First-principles data

At the MACE-MPA-0 (machine-learned potential) level, Li2AgBiBr6 [R3, No. 146] (+2% (0001) biaxial strain) shows a strain energy per atom of 2.727 meV per atom and a direction-averaged in-plane stress σip (positive for tension) of 0.742 GPa.
According to vdW-DF2, P [R-3m, No. 166] (+2.4% strain applied along the [0001] axis) has a strain energy per atom of 0.746 meV per atom and a tension-positive uniaxial stress of 0.343 GPa.
According to r²SCAN, Ag2Al2STeSe2 [C2, No. 5] (+1% equibiaxial strain in (001), other strain components zero) has a strain energy per atom of 1.959 meV per atom and a direction-averaged in-plane stress σip (positive for tension) of 1.222 GPa.
At the PET-MAD-S 1.6 (machine-learned potential) level, Nb3V2Cr [Cmmm, No. 65] (+2.4% (001) biaxial strain) shows a strain energy per atom of 12.46 meV per atom and a direction-averaged in-plane stress σip (positive for tension) of 5.302 GPa.